scandium tin sulfide Sc2SnS in No. 160 by DFT (r2SCAN) -> resistivity × MFP, worst axis 21.5 ×10⁻¹⁶ Ω m²
Sc6Zr2O in C2/m by DFT (r2SCAN) -> resistivity × MFP, worst axis 55.8 ×10⁻¹⁶ Ω m²
calcium germanide CaGe3 in No. 166 by DFT (r2SCAN) -> resistivity × MFP, worst axis 20.9 ×10⁻¹⁶ Ω m²
Cu-Ga-Sn compound Cu6GaSn in No. 25 by DFT (r2SCAN) -> resistivity × MFP, worst axis 9.43 ×10⁻¹⁶ Ω m²
Sr4Pd4Si in P42/n by DFT (r2SCAN) -> resistivity × MFP, worst axis 32.4 ×10⁻¹⁶ Ω m²
Ti4ZnInO2 in P-6m2 by DFT (r2SCAN) -> resistivity × MFP, worst axis 19.0 ×10⁻¹⁶ Ω m²
barium indium gallium germanide Ba2In3Ga4Ge in No. 115 by DFT (r2SCAN) -> resistivity × MFP, worst axis 90.5 ×10⁻¹⁶ Ω m²
LaAgIn2 in Cmcm by DFT (r2SCAN) -> resistivity × MFP, worst axis 29.7 ×10⁻¹⁶ Ω m²
La-Cu-Zn compound La8Cu2Zn in No. 12 by DFT (r2SCAN) -> resistivity × MFP, worst axis 23.7 ×10⁻¹⁶ Ω m²
TaNbRhAu in P4mm by DFT (r2SCAN) -> resistivity × MFP, worst axis 23.6 ×10⁻¹⁶ Ω m²
scandium hafnium nitride ScHf2N2 in No. 71 by DFT (r2SCAN) -> resistivity × MFP, worst axis 17.7 ×10⁻¹⁶ Ω m²
V-Pd compound V3Pd in No. 65 by DFT (r2SCAN) -> resistivity × MFP, worst axis 17.9 ×10⁻¹⁶ Ω m²